First-principles data

When ζ-Ti₄N₃ is calculated with GGA-PBEsol, the unit cell volume (hexagonal axes) is 219.6 Å³ and the number of formula units Z is 3.

We ran GGA-PBEsol on Ru4NiAl4Ge (Cm) and found that its cell volume V (Z = 2) is 258.2 Å³ and its volume per atom is 12.91 Å³.

When TaNb3Au2 (Amm2) is calculated with vdW-DF-cx, the unit cell volume is 207.5 Å³ and the number of atoms in the cell is 12.

We ran GGA-PBEsol on WSnO₅ (I4mm) and found that its unit cell volume (14 atoms) is 261.6 Å³.

We ran r²SCAN on W₃Ge₂ (P2₁/m) and found that its unit-cell volume is 1505 Å³ and its number of atoms in the cell is 80.

When Pt6SiGe (Cm) is calculated with GGA-PBEsol, the volume of the unit cell is 237.5 Å³ and the number of atoms in the cell is 16.

We ran MACE-MPA-0 (machine-learned potential) on TaZr₂HfO₈ (C222) and found that its unit-cell volume is 338.5 Å³, its number of atoms in the cell is 24 and its volume per atom is 14.10 Å³.

When VSbO₃ (R3̄) is calculated with r²SCAN, the conventional cell volume (hexagonal axes) is 468.0 Å³ and the number of formula units Z is 6.

When vysotskite (PdS) is calculated with revPBE, the volume of the conventional unit cell (Z = 8) is 288.5 Å³.

We ran r²SCAN on RhLuB (I4₁md) and found that its unit cell volume is 184.9 Å³ and its number of formula units Z is 4.

When Sn5S2Se3 (I4/mmm) is calculated with GGA-PBEsol, the unit-cell volume is 505.7 Å³, the number of atoms in the cell is 20 and the volume per atom is 25.29 Å³.

We ran GGA-PBEsol on Mn₄Co₃Fe₂ (C2/m) (remark: doubtful) and found that its unit-cell volume (18 atoms) is 182.5 Å³.

When VTaS₅ (Pmm2) is calculated with LDA, the cell volume V (Z = 2) is 278.5 Å³.

When CoCrVTa (I4/mmm) is calculated with GGA-PBEsol, the volume of the conventional unit cell is 207.4 Å³ and the number of atoms in the cell is 16.

We ran PET-MAD-S 1.6 (machine-learned potential) on AgNa₂Fr₃SbP (R3m) and found that its volume of the unit cell (hexagonal axes, 24 atoms) is 877.1 Å³ and its volume per atom is 36.55 Å³.

We ran GGA-PBE on Li2NbSbO6 (R3) and found that its unit-cell volume (hexagonal axes) is 350.0 Å³ and its number of formula units Z is 3.

We ran SevenNet-0 (machine-learned potential) on Nb₂FeO₆ (C2/m) and found that its unit-cell volume (Z = 2) is 233.7 Å³.

When MgN6 (P63/m) is calculated with GGA-PBEsol, the volume of the conventional unit cell (Z = 2) is 193.6 Å³.

We ran MACE-MPA-0+D3(BJ) (machine-learned potential) on Pb₄Sn₂SiO₈ (I4̄m2) and found that its volume of the conventional unit cell is 588.6 Å³, its number of formula units Z is 2 and its volume per atom is 19.62 Å³.

We ran r2SCAN+rVV10 on TaS₃ (P1̄) and found that its cell volume V is 303.8 Å³, its number of formula units Z is 4 and its volume per atom is 18.99 Å³.

We ran GGA-PBEsol on NiYAs (Cmcm) and found that its unit cell volume is 212.0 Å³ and its number of atoms in the cell is 12.

When NiRhCuSb (F-43m) is calculated with r²SCAN, the unit cell volume (16 atoms) is 223.2 Å³.

When HgAgTlTeSe (Cmc2₁) is calculated with r2SCAN+rVV10, the unit cell volume is 586.0 Å³ and the number of atoms in the cell is 20.

We ran r²SCAN on CuLi₂Br₂Cl (Cmc2₁) and found that its unit cell volume (24 atoms) is 545.8 Å³.